* ordered Mg0.25Cd0.5Zn0.25Se (P-42m, No. 111), Va(Mg)^0, 32-atom supercell: DFT (LDA) largest spin moment on one atom 0.000 μB
* Rb2NaRhI2Br4 (C2/m): DFT-r2SCAN highest zone-centre vibration of the computed cell 238.2 cm⁻¹
* CuGaSeS (Cc), holes: HSE06 + spin-orbit coupling Seebeck coefficient at 300 K (doping 1e+18 per cm³) 459 μV/K, Seebeck coefficient at 300 K (doping 1e+19 per cm³) 272 μV/K, Seebeck coefficient at 300 K (doping 1e+20 per cm³) 136 μV/K, Seebeck coefficient at 300 K (doping 1e+21 per cm³) 64 μV/K
* La2Ni4AlSi3 (P-4m2), (113) surface, no spin: DFT-r2SCAN surface energy 1.47 J/m²
* K4O4Re (C2/m, No. 12): DFT-r2SCAN hole mass (at 21° from a) 19 m_e, hole mass (along b) 19 m_e, hole mass (at 21° from the normal to the ab plane) 37 m_e
* Ca3InPt2 (Immm, No. 71): DFT-r2SCAN absorption of a small sphere in water (400 to 700 nm) 23 μm²/μm³, absorption of a small sphere in water (700 to 1350 nm) 9.1 μm²/μm³
* fergusonite LaNbO4 (C2/c): r2SCANh formation energy -3.45 eV per atom
* Ga5LaRu2 (Immm, No. 71): DFT-r2SCAN interband ε2 (0.5 eV) 64, interband ε2 (0.75 eV) 51, interband ε2 (1 eV) 35, interband ε2 (1.25 eV) 27, interband ε2 (1.5 eV) 24, interband ε2 (2 eV) 16